First-principles data

Within r2SCAN, SrPd2P2 (space group P4/mmm) is found to have a unit cell volume (5 atoms) of 89.55 Å³.
Within r2SCAN+rVV10, Cu5GaO3S (space group Pc) is found to have a unit cell volume of 991.2 Å³, a number of atoms in the cell of 80 and a volume per atom of 12.39 Å³.
NiAgIn3 (space group P3m1) was studied in PBE, where its unit cell volume (Z = 1) equals 103.7 Å³ and its volume per atom equals 20.74 Å³.
Within PBE, CrCl3 (space group R-3) is found to have a unit cell volume (hexagonal axes) of 643.2 Å³ and a number of atoms in the cell of 24.